Simulation summary

With r2SCAN+D4, we obtain for Hg4At3Br5 (Cm) (remark: doubtful: it includes the strain energy of another functional's geometry) an energy of mixing from HgAt2 and HgBr2 in the Cmc21 structure of 7.241 meV/atom.